| formula | symmetry | case | method | remark | result |
|---|---|---|---|---|---|
| TiTaN | P4/nmm | - | PBEsol+DMFT | - | electronic specific-heat coefficient γ 2.589 mJ/(mol K²) |
| AgCu$_4$Ga$_2$LiS$_8$ | Amm2 | at 10 GPa | PBEsol+DMFT | - | electronic specific-heat coefficient γ 20.45 mJ/(mol K²) |
| Zr9Re4P | P63/mmc | - | r2SCAN meta-GGA | - | energy above hull (E$_{hull}$) 20 meV atom⁻¹; cohesion energy 6.51 eV atom⁻¹; N(E$_F$) 0.92 per eV per atom; band value of the electronic specific heat coefficient 30.2 mJ/(mol K²); ρ$_{calc}$ 9.51 g/cm3; formation energy per atom including spin-orbit coupling -0.451 eV atom⁻¹ |
| YNbGe | P4/nmm | - | r²SCAN, harmonic, at constant volume | - | molar heat capacity at constant volume at 298 K (harmonic, r²SCAN) 70.5 J/(mol K) |
| Al2NbB4 | Immm | - | PBEsol+DMFT | - | electronic specific-heat coefficient γ 4.032 mJ/(mol K²) |
| HgKSnTe$_4$Tl | I222 | - | r²SCAN+rVV10 | - | lattice vibrational entropy at 50 K 104.0 J/(mol K); lattice vibrational entropy at 100 K 208.8 J/(mol K); lattice vibrational entropy at 200 K 336.0 J/(mol K); lattice vibrational entropy at 298 K 412.8 J/(mol K); lattice vibrational entropy at 600 K 551.2 J/(mol K); lattice vibrational entropy at 1000 K 652.8 J/(mol K) |
| HfTiW | Imma | - | PBEsol+DMFT | - | electronic specific-heat coefficient γ 10.581 mJ/(mol K²) |
| NbCo5 | Cmmm | on the lattice of NbIr5 | PBEsol+DMFT | - | electronic specific-heat coefficient γ 190.02 mJ/(mol K²) |
| Ge$_3$Mg$_5$Sr | Pnma | - | PET-MAD, harmonic, on a structure that the potential relaxed and DFT didn't | - | ω$_{upper}$/ω$_{lower}$ of the lowest phonon gap (MLIP, 1 if none) 1.06; zero-point energy from a machine-learned potential 33.2 meV atom⁻¹; vibrational entropy at 298 K from a machine-learning potential 288.0 J/(mol K) |
| GaO$_3$Si | P$\bar{3}$1m | - | r2SCAN meta-GGA | - | lattice vibrational entropy at 50 K 2.0 J/(mol K); lattice vibrational entropy at 100 K 11.0 J/(mol K); lattice vibrational entropy at 200 K 36.5 J/(mol K); lattice vibrational entropy at 298 K 63.5 J/(mol K); lattice vibrational entropy at 600 K 131.0 J/(mol K); lattice vibrational entropy at 1000 K 189.5 J/(mol K) |
| BaTa3Se6 | P63/mcm | - | r²SCAN+rVV10 | - | energy above hull (E$_{hull}$) 0.0 meV atom⁻¹; cohesion energy 5.59 eV atom⁻¹; N(E$_F$) 0.40 per eV per atom; band value of the electronic specific heat coefficient 9.5 mJ/(mol K²); ρ$_{calc}$ 7.41 g/cm3; formation energy per atom including spin-orbit coupling -1.244 eV atom⁻¹ |
| GaMnPtV | F$\bar{4}$3m | - | r2SCAN meta-GGA | - | energy above hull (E$_{hull}$) 0.0 meV atom⁻¹; cohesion energy 4.70 eV atom⁻¹; N(E$_F$) 0.33 per eV per atom; band value of the electronic specific heat coefficient 3.12 mJ/(mol K²); ρ$_{calc}$ 10.71 g/cm3; formation energy per atom including spin-orbit coupling -0.587 eV atom⁻¹ |
| MgSe$_2$Zn | Cm | - | r²SCAN+rVV10 | - | lattice vibrational entropy at 50 K 18.0 J/(mol K); lattice vibrational entropy at 100 K 49.2 J/(mol K); lattice vibrational entropy at 200 K 100.8 J/(mol K); lattice vibrational entropy at 298 K 136.8 J/(mol K); lattice vibrational entropy at 600 K 204.0 J/(mol K); lattice vibrational entropy at 1000 K 254.4 J/(mol K) |
| AgCuCr4Se8 | F-43m | - | r2SCAN meta-GGA | - | C$_V$ at 50 K 101 J/(mol K); C$_V$ at 100 K 224 J/(mol K); C$_V$ at 200 K 308 J/(mol K); C$_V$ at 298 K 329 J/(mol K); C$_V$ at 600 K 344 J/(mol K); C$_V$ at 1000 K 347 J/(mol K) |
| 66.7Ta$_2$O$_5$–21.7HfO$_2$–11.7SiO$_2$ glass (mol%) | - | - | r²SCAN+rVV10 | a learned potential made the glass | vibrational entropy at 300 K 2.41 k_B per atom; zero-point energy per atom 73.3 meV atom⁻¹ |
| Co$_5$Ta$_4$ | - | (100) surface slab, about 12 Å thick ({110} on the underlying cubic axes), with Ru for the outermost Co | PBEsol+DMFT | - | electronic specific-heat coefficient γ 25.929 mJ/(mol K²) |